Computed values

Within r2SCAN meta-GGA, rhombohedral U3PaS4 (R-3m) is found to have a cell volume (hexagonal axes, Z = 3) of 513.8 Å³.